Simulation summary

BaAgCuSiTe4 in Cc | HSE06 | calculated least direct gap 1.78 eV
RbZnFe2Br8 in C2/m | HSE06 | calculated least direct gap 0.72 eV
Mg3PN in Pm-3m | HSE06 | calculated least direct gap 2.50 eV
MgSb2Te4 in P-3m1 | HSE06 | calculated least direct gap 0.98 eV
β-yttrium disilicate | HSE06 | calculated least direct gap 6.59 eV | calculated band gap with spin-orbit coupling 6.59 eV
C3H4FeO5 in Pc | HSE06 | calculated least direct gap 2.93 eV
Cs2AgF4 in Cmce | HSE06+D3 | calculated least direct gap 3.12 eV
RbGdCl4 in P-1 | HSE06 | calculated least direct gap 5.86 eV
Nd3NiGaSe7 in P6_3 | HSE06 (remark: 4f levels left out) | calculated least direct gap 2.37 eV
FrCl4F in C2/m | HSE06 | calculated least direct gap 3.86 eV | calculated band gap with spin-orbit coupling 3.82 eV | calculated least direct gap with spin-orbit coupling 3.83 eV
lithium hexachloroniobate (LiNbCl6) in R-3 | HSE06 | calculated least direct gap 3.24 eV | calculated band gap with spin-orbit coupling 3.10 eV
CeYH2Cl4 in P-6m2 | HSE06 | calculated least direct gap 4.16 eV
Fr2As2P in Fmmm | r2SCAN+rVV10 | calculated least direct gap 0.67 eV | calculated band gap with spin-orbit coupling 0.67 eV | calculated least direct gap with spin-orbit coupling 0.67 eV
YCoHfN3 in C2/m | r2SCAN | calculated least direct gap 0.20 eV
LiCa2AuN2 in P4_2/mnm | HSE06 | calculated least direct gap 1.75 eV | calculated band gap with spin-orbit coupling 1.60 eV | calculated least direct gap with spin-orbit coupling 1.60 eV
FrRa2Nb3O10 in P4/mmm | HSE06 | calculated least direct gap 3.20 eV | calculated band gap with spin-orbit coupling 2.74 eV | calculated least direct gap with spin-orbit coupling 2.98 eV
La2MnO2Se2 in P-4m2 | r2SCAN | calculated least direct gap 2.48 eV
LiBe2AlS4 in Pc | r2SCAN | calculated least direct gap 4.37 eV
Hf3GeO8 in I-42m | HSE06 | calculated least direct gap 6.59 eV | calculated band gap with spin-orbit coupling 6.39 eV
Sn2O(CO3) in P212121 | HSE06 | calculated least direct gap 4.33 eV | calculated band gap with spin-orbit coupling 4.09 eV | calculated least direct gap with spin-orbit coupling 4.26 eV
BaThAlAs3 in Pnma | r2SCANh | calculated least direct gap 1.19 eV | density 5.92 g/cm³ | energy above competing phases 6 meV/atom
herbertsmithite (Cu3Zn(OH)6Cl2) | HSE06 | calculated least direct gap 3.92 eV
RbK2GdNb2O8 in P-3m1 | HSE06 | calculated least direct gap 5.89 eV
CePrBr5 in P2_1/m | HSE06 (remark: 4f levels left out) | calculated least direct gap 1.26 eV